Computed values

## monoclinic Cr$_{4}$Sb$_{2}$P$_{3}$ [C2/m]
r2SCAN+rVV10 results
density: 5.69 g/cm^3
E$_{hull}$ (compound itself excluded from the hull): 126 meV/atom
cohesive energy E$_{c}$: 3.77 eV per atom
D(E$_{F}$): 0.55 per eV per atom

## orthorhombic LuScS$_{2}$BrCl [Pmm2]
TASK results
m$_{e}$*: 1.26 m_e

## tetragonal Mn$_{4}$CoPtNi$_{4}$ [P4/m]
rev-vdW-DF2+SOC results
remark: not the ground state
net spin moment: 1.55 μB/atom

## monoclinic molybdenum tetraphosphide (MoP$_{4}$) [C2/c], (001)-oriented surface, 2 P termination above Mo
r²SCAN results
E$_{surf}$: 1.07 J m-2